Computed values

Compound & Space group & Functional & Result \\
\hline
orthorhombic La$_2$CuMnSe$_5$ & Cmc2$_1$ & r2SCAN meta-GGA & mean Bader effective charge Q$_B$ of La 1.84 e; mean Bader effective charge Q$_B$ of Cu 0.44 e; mean Bader effective charge Q$_B$ of Mn 1.18 e; mean Bader effective charge Q$_B$ of Se -1.06 e \\
BaCu(CO3)F2 & P63/m & r2SCAN meta-GGA & mean vibrational wavenumber of the Ba sublattice 92 cm^-1; mean vibrational wavenumber of the Cu sublattice 190 cm^-1; mean vibrational wavenumber of the C sublattice 1008 cm^-1; mean vibrational wavenumber of the O sublattice 518 cm^-1; mean vibrational wavenumber of the F sublattice 259 cm^-1 \\